{"compound": "Al9CrO12(BO3)2", "space_group": "P1", "method": "r2SCAN+U", "avg. Bader vol. (Al) [Å^3]": 3.4, "avg. Bader vol. (Cr) [Å^3]": 7.6, "avg. Bader vol. (B) [Å^3]": 1.7, "avg. Bader vol. (O) [Å^3]": 15.6}
{"compound": "non-crystalline boron-carbon (50 at.% B and 50 at.% C, density 2.099 g/cm³)", "method": "r2SCAN+rVV10", "remark": "a learned potential made the glass; this method failed its lab check; its conductivities tend to be low", "k_AF (T = 100 K) [W/mK]": 0.434, "k_AF (T = 150 K) [W/mK]": 0.781, "k_AF (T = 200 K) [W/mK]": 1.11, "k_AF (T = 250 K) [W/mK]": 1.40, "k_AF (T = 400 K) [W/mK]": 1.96, "k_AF (T = 500 K) [W/mK]": 2.17}
{"compound": "NaTbP2S6", "space_group": "P-1", "system": "temp. 300 K", "method": "r²SCAN", "phonon thermal conductivity along the a axis [W/mK]": 0.76, "LTC along the b-axis [W/mK]": 0.83, "LTC along the c-axis [W/mK]": 0.89}
{"compound": "HfTiAs", "space_group": "Pnma", "method": "r²SCAN", "largest sphere-integrated spin magnetic moment [μ_B]": 0.26}
{"compound": "Bi3ScS3Te3", "space_group": "Pm", "method": "r2SCAN+D3(BJ)", "lowest Γ-point phonon frequency excluding acoustic modes (imaginary reported as negative) [cm-1]": 38.52}
{"compound": "non-crystalline Pb0.46Bi0.39W0.15O1.49", "method": "r2SCAN+rVV10", "remark": "a learned potential made the glass", "mean Born charge of Bi [e]": 3.88, "mean Born charge of O [e]": -2.45, "mean Born charge of Pb [e]": 2.93, "mean Born charge of W [e]": 5.41}
{"compound": "Mo4TcSiB2", "space_group": "I4/mcm", "system": "spin-orbit: if heavy", "method": "isotropic Eliashberg theory in r2SCAN", "T_c (isotropic Migdal–Eliashberg) [K]": 15.3}
{"compound": "Ti5Co2B12", "space_group": "Immm", "method": "r²SCAN", "net magnetization [μ_B/atom]": 0.0}